Calculated properties

Q: What does r²SCAN give for IrRh4V5 [#123]?
A: The imaginary dielectric function ε_2 (interband only) at 0.5 eV is 37, the imaginary dielectric function ε_2 (interband only) at 0.75 eV is 22, the imaginary dielectric function ε_2 (interband only) at 1 eV is 21, the imaginary dielectric function ε_2 (interband only) at 1.25 eV is 30, the imaginary dielectric function ε_2 (interband only) at 1.5 eV is 39 and the imaginary dielectric function ε_2 (interband only) at 2 eV is 43.

Q: What does r²SCAN give for Ca5Pt2Ge [I4/mcm]?
A: The imaginary dielectric function ε_2 (interband only) at 0.5 eV is 49, the imaginary dielectric function ε_2 (interband only) at 0.75 eV is 25, the imaginary dielectric function ε_2 (interband only) at 1 eV is 11, the imaginary dielectric function ε_2 (interband only) at 1.25 eV is 11, the imaginary dielectric function ε_2 (interband only) at 1.5 eV is 18 and the imaginary dielectric function ε_2 (interband only) at 2 eV is 15.

Q: What does r²SCAN give for AlAu2Sr2 [#12]?
A: The imaginary dielectric function ε_2 (interband only) at 0.5 eV is 82, the imaginary dielectric function ε_2 (interband only) at 0.75 eV is 46, the imaginary dielectric function ε_2 (interband only) at 1 eV is 30, the imaginary dielectric function ε_2 (interband only) at 1.25 eV is 21, the imaginary dielectric function ε_2 (interband only) at 1.5 eV is 19 and the imaginary dielectric function ε_2 (interband only) at 2 eV is 12.

Q: What does r²SCAN give for GaSiSr [#187]?
A: The imaginary dielectric function ε_2 (interband only) at 3 eV is 12 and the imaginary dielectric function ε_2 (interband only) at 5 eV is 7.2.

Q: What does r²SCAN give for CHf3Rh [#63]?
A: The imaginary dielectric function ε_2 (interband only) at 0.5 eV is 57, the imaginary dielectric function ε_2 (interband only) at 0.75 eV is 41, the imaginary dielectric function ε_2 (interband only) at 1 eV is 37, the imaginary dielectric function ε_2 (interband only) at 1.25 eV is 31, the imaginary dielectric function ε_2 (interband only) at 1.5 eV is 27 and the imaginary dielectric function ε_2 (interband only) at 2 eV is 18.

Q: What does r²SCAN give for Mg4PdRh [#123]?
A: The imaginary dielectric function ε_2 (interband only) at 0.5 eV is 66, the imaginary dielectric function ε_2 (interband only) at 0.75 eV is 25, the imaginary dielectric function ε_2 (interband only) at 1 eV is 24, the imaginary dielectric function ε_2 (interband only) at 1.25 eV is 21, the imaginary dielectric function ε_2 (interband only) at 1.5 eV is 18 and the imaginary dielectric function ε_2 (interband only) at 2 eV is 7.5.

Q: What does r²SCAN give for AgMg6Pt5 [#10]?
A: The imaginary dielectric function ε_2 (interband only) at 3 eV is 8.7 and the imaginary dielectric function ε_2 (interband only) at 5 eV is 4.5.

Task: estimate the r²SCAN result for Al9Ni3Y [#155].
Answer: imaginary dielectric function ε_2 (interband only) at 3 eV 24 and imaginary dielectric function ε_2 (interband only) at 5 eV 8.4

Task: estimate the r²SCAN result for Ag15AuIn4 [#123].
Answer: imaginary dielectric function ε_2 (interband only) at 3 eV 4.4 and imaginary dielectric function ε_2 (interband only) at 5 eV 3.4

Task: estimate the r²SCAN result for AgNVZr2 [#123].
Answer: imaginary dielectric function ε_2 (interband only) at 3 eV 11 and imaginary dielectric function ε_2 (interband only) at 5 eV 7.3

Task: estimate the r²SCAN result for Nb12Au3Al [Pmmm].
Answer: imaginary dielectric function ε_2 (interband only) at 0.5 eV 127, imaginary dielectric function ε_2 (interband only) at 0.75 eV 86, imaginary dielectric function ε_2 (interband only) at 1 eV 62, imaginary dielectric function ε_2 (interband only) at 1.25 eV 48, imaginary dielectric function ε_2 (interband only) at 1.5 eV 42 and imaginary dielectric function ε_2 (interband only) at 2 eV 29

Task: estimate the r²SCAN result for HfNb2Zn6 [R-3m].
Answer: imaginary dielectric function ε_2 (interband only) at 3 eV 12 and imaginary dielectric function ε_2 (interband only) at 5 eV 16

Task: estimate the r²SCAN result for Mg5Au4Zn2 [C2/m].
Answer: imaginary dielectric function ε_2 (interband only) at 0.5 eV 84, imaginary dielectric function ε_2 (interband only) at 0.75 eV 65, imaginary dielectric function ε_2 (interband only) at 1 eV 48, imaginary dielectric function ε_2 (interband only) at 1.25 eV 36, imaginary dielectric function ε_2 (interband only) at 1.5 eV 27 and imaginary dielectric function ε_2 (interband only) at 2 eV 20

Task: estimate the r²SCAN result for AgGa3La2Pt4 [#115].
Answer: imaginary dielectric function ε_2 (interband only) at 3 eV 12 and imaginary dielectric function ε_2 (interband only) at 5 eV 7.6

Q: What does r²SCAN give for Bi2Sc6W [#189]?
A: The imaginary dielectric function ε_2 (interband only) at 0.5 eV is 41, the imaginary dielectric function ε_2 (interband only) at 0.75 eV is 30, the imaginary dielectric function ε_2 (interband only) at 1 eV is 20, the imaginary dielectric function ε_2 (interband only) at 1.25 eV is 23, the imaginary dielectric function ε_2 (interband only) at 1.5 eV is 24 and the imaginary dielectric function ε_2 (interband only) at 2 eV is 18.

Q: What does r²SCAN give for CrCuPt2 [#123]?
A: The imaginary dielectric function ε_2 (interband only) at 3 eV is 17 and the imaginary dielectric function ε_2 (interband only) at 5 eV is 6.2.

Task: estimate the r²SCAN result for GaPtSn [#216].
Answer: imaginary dielectric function ε_2 (interband only) at 3 eV 14 and imaginary dielectric function ε_2 (interband only) at 5 eV 5.9

Task: estimate the r²SCAN result for CaGaOSc2 [#123].
Answer: imaginary dielectric function ε_2 (interband only) at 0.5 eV 1.2, imaginary dielectric function ε_2 (interband only) at 0.75 eV 2.1, imaginary dielectric function ε_2 (interband only) at 1 eV 13, imaginary dielectric function ε_2 (interband only) at 1.25 eV 19, imaginary dielectric function ε_2 (interband only) at 1.5 eV 27 and imaginary dielectric function ε_2 (interband only) at 2 eV 23

Task: estimate the r²SCAN result for NbTiVW [#216].
Answer: imaginary dielectric function ε_2 (interband only) at 0.5 eV 79, imaginary dielectric function ε_2 (interband only) at 0.75 eV 48, imaginary dielectric function ε_2 (interband only) at 1 eV 39, imaginary dielectric function ε_2 (interband only) at 1.25 eV 30, imaginary dielectric function ε_2 (interband only) at 1.5 eV 27 and imaginary dielectric function ε_2 (interband only) at 2 eV 22

Q: What does r²SCAN give for MgHf3Ru4 [P4/mmm]?
A: The imaginary dielectric function ε_2 (interband only) at 0.5 eV is 28, the imaginary dielectric function ε_2 (interband only) at 0.75 eV is 13, the imaginary dielectric function ε_2 (interband only) at 1 eV is 9.1, the imaginary dielectric function ε_2 (interband only) at 1.25 eV is 11, the imaginary dielectric function ε_2 (interband only) at 1.5 eV is 13 and the imaginary dielectric function ε_2 (interband only) at 2 eV is 21.

Task: estimate the r²SCAN result for IrNiTaZn [#216].
Answer: imaginary dielectric function ε_2 (interband only) at 3 eV 21 and imaginary dielectric function ε_2 (interband only) at 5 eV 11

Q: What does r²SCAN give for PdTaTi [#129]?
A: The imaginary dielectric function ε_2 (interband only) at 0.5 eV is 61, the imaginary dielectric function ε_2 (interband only) at 0.75 eV is 47, the imaginary dielectric function ε_2 (interband only) at 1 eV is 34, the imaginary dielectric function ε_2 (interband only) at 1.25 eV is 29, the imaginary dielectric function ε_2 (interband only) at 1.5 eV is 27 and the imaginary dielectric function ε_2 (interband only) at 2 eV is 33.

Task: estimate the r²SCAN result for AsGaPd5 [#123].
Answer: imaginary dielectric function ε_2 (interband only) at 3 eV 10 and imaginary dielectric function ε_2 (interband only) at 5 eV 5.6

Q: What does r²SCAN give for PdTiZn6 [#123]?
A: The imaginary dielectric function ε_2 (interband only) at 0.5 eV is 39, the imaginary dielectric function ε_2 (interband only) at 0.75 eV is 33, the imaginary dielectric function ε_2 (interband only) at 1 eV is 35, the imaginary dielectric function ε_2 (interband only) at 1.25 eV is 31, the imaginary dielectric function ε_2 (interband only) at 1.5 eV is 24 and the imaginary dielectric function ε_2 (interband only) at 2 eV is 24.

Q: What does r²SCAN give for Ag2Au4CaGe [#166]?
A: The imaginary dielectric function ε_2 (interband only) at 3 eV is 6.9 and the imaginary dielectric function ε_2 (interband only) at 5 eV is 4.6.

Task: estimate the r²SCAN result for B27 CuY.
Answer: imaginary dielectric function ε_2 (interband only) at 0.5 eV 73, imaginary dielectric function ε_2 (interband only) at 0.75 eV 56, imaginary dielectric function ε_2 (interband only) at 1 eV 38, imaginary dielectric function ε_2 (interband only) at 1.25 eV 30, imaginary dielectric function ε_2 (interband only) at 1.5 eV 25 and imaginary dielectric function ε_2 (interband only) at 2 eV 13

Task: estimate the r²SCAN result for BaPtSn2Zn [#129].
Answer: imaginary dielectric function ε_2 (interband only) at 3 eV 12 and imaginary dielectric function ε_2 (interband only) at 5 eV 6.9

Q: What does r²SCAN give for NbPd8Ta2 [#12]?
A: The imaginary dielectric function ε_2 (interband only) at 3 eV is 23 and the imaginary dielectric function ε_2 (interband only) at 5 eV is 10.

Task: estimate the r²SCAN result for ScCoGe3 [Cmmm].
Answer: imaginary dielectric function ε_2 (interband only) at 3 eV 16 and imaginary dielectric function ε_2 (interband only) at 5 eV 13

Q: What does r²SCAN give for Pd4Au3Zn [I4/mmm]?
A: The imaginary dielectric function ε_2 (interband only) at 0.5 eV is 75, the imaginary dielectric function ε_2 (interband only) at 0.75 eV is 47, the imaginary dielectric function ε_2 (interband only) at 1 eV is 28, the imaginary dielectric function ε_2 (interband only) at 1.25 eV is 25, the imaginary dielectric function ε_2 (interband only) at 1.5 eV is 23 and the imaginary dielectric function ε_2 (interband only) at 2 eV is 17.

Task: estimate the r²SCAN result for P2Ru2Tb [#139].
Answer: imaginary dielectric function ε_2 (interband only) at 0.5 eV 28, imaginary dielectric function ε_2 (interband only) at 0.75 eV 23, imaginary dielectric function ε_2 (interband only) at 1 eV 26, imaginary dielectric function ε_2 (interband only) at 1.25 eV 20, imaginary dielectric function ε_2 (interband only) at 1.5 eV 15 and imaginary dielectric function ε_2 (interband only) at 2 eV 14

Task: estimate the r²SCAN result for YCo4Al8 [I4/mmm].
Answer: imaginary dielectric function ε_2 (interband only) at 3 eV 17 and imaginary dielectric function ε_2 (interband only) at 5 eV 13